crystal	symmetry	theory	result
Rb4KCe3Se8	#166	r2SCAN+rVV10	unit cell volume (hexagonal axes) 1566 Å³; number of formula units Z 3
Ta6MoW4Cu	#44	r²SCAN	unit cell volume 396.8 Å³; number of atoms in the cell 24